CdSnBi2 in P4/mmm | PET-OMat-S (machine-learned potential) | unit-cell volume (4 atoms) 117.1 Å³
Au3Tm in Pmmn | GGA-PBE | cell volume (8 atoms) 157.2 Å³
OsYGe3 in I4mm | OFR2 | cell volume V 189.9 Å³ | number of atoms in the cell 10
strontium titanium trioxide in P6_3/mmc | rigid-ion Morse (force field) | unit cell volume (30 atoms) 377.2 Å³